Simulation summary

Pr6CoBr10 in P-1 was studied in r2SCAN+rVV10 (remark: 4f levels left out), where its energy above the ground-state hull equals 0.0 meV atom⁻¹, its ρ_calc equals 4.92 g/cm³ and its net moment of the non-4f electrons equals 0.00 μB per formula unit. RbInUCl6 in P-31c was studied in r2SCAN+U, where its volume equals 37.0 Å³/atom. Ag2Ga4Mg3Zn2 in P-3m1 was studied in DFT (r2SCAN), where its wavelength of the reflectance dip equals 660 nm and its reflectance at the local minimum of the reflection spectrum equals 65 %. Within DFT (r2SCAN), CuSe2 in Pnnm is found to have an unscreened plasma frequency of 4.74 eV, a √⟨v_F²⟩ of 6.01 ×10⁵ m/s, a ρλ of 13.6 ×10⁻¹⁶ Ω m², a smallest intraband plasma frequency of 4.22 eV, a largest intraband plasma frequency of 5.28 eV and a resistivity scaling figure of merit ρλ for the best axis of 11.2 ×10⁻¹⁶ Ω m². Measurements on CuSe2 (phase not stated) find a plasma energy of 5.4 eV (approximate, free-carrier part with interband transitions removed, reflectivity Drude-oscillator fit). AlAsBi3Ga3 in Pmm2 was studied in PET-OMat-S (machine-learned potential) (remark: metallic, and in good metals electrons carry most of the heat; the lattice part leaves out scattering by electrons, so may be too high), where its lowest zone-center optical phonon frequency (negative if imaginary) equals 29.95 1/cm, its directionally averaged lattice thermal conductivity κL at 300 K equals 5.954 W m-1 K-1 and its average lattice thermal conductivity of the isotopically pure crystal at 300 K equals 5.970 W m-1 K-1. Within DFT (r2SCAN), Cu2Sn4Y3 in C2/m is found to have a real part ε1 of the complex permittivity for 633 nm light of 2.8 and an imaginary part of the relative permittivity at 633 nm of 18. Within DFT-PBEsol, dicobalt germanide (Co2Ge) in Pnma (+1.6% uniaxial strain along [010]) is found to have an electronic DOS in a window of about ±0.4 eV centered on the Fermi energy of 1.068 states/eV per atom, a spin polarisation of the electronic states near the Fermi level of -26.80 %, an E_strain of 1.871 meV atom⁻¹ and an applied uniaxial stress (σ > 0 for tension) of 3.682 GPa. Within DFT (r2SCAN), ordered Ba0.75Sr0.25MoO4 in P1 is found to have a highest polar longitudinal optical phonon frequency of 915 1/cm. Within DFT (r2SCAN), ordered Ba0.5Sr0.5ZnSn in P-3m1 (remark: metallic, and in good metals electrons carry most of the heat) is found to have a B/G of 1.32, a longitudinal wave velocity of 3.89 km s⁻¹, a shear wave velocity of 2.39 km s⁻¹, an average elastic wave velocity vm of 2.64 km s⁻¹, a Debye temperature of 253 K and a minimum lattice thermal conductivity κ_min of 0.50 W m-1 K-1. Within hybrid DFT (HSE06), the (001) surface plane of Ge6TaTi2 in C222 (6.7 Å film) is found to have an electron work function of 4.32 eV. defect chalcopyrite zinc indium telluride (carriers: both) was studied in HSE06 with spin-orbit coupling where it matters, averaged at 300 K, where its HSE06 mean hole effective mass mh* equals 0.49 m_0. HfNiSi4Ti2 in Pm was studied in LAK, where its electronic DOS in a window of about ±0.2 eV centered on the Fermi energy equals 0.488 states/eV per atom. GaHf2Zn in P4/mmm was studied in DFT (r2SCAN), where its interband part of Im ε(ω) at a photon energy of 3 eV equals 14 and its interband part of Im ε(ω) at a photon energy of 5 eV equals 8.9. Ac2CeCs3Te6 in C2/m was studied in r2SCAN+rVV10, where its site-resolved magnetic moment (Ce) equals 1.05 μB. Within r2SCAN+rVV10, F2La2N in P-3m1 is found to have a density of states at the Fermi level of 0.35 per eV per atom. Within hybrid DFT (HSE06), I6Rb2TlV in R-3 is found to have a theoretical band-gap energy of 1.73 eV.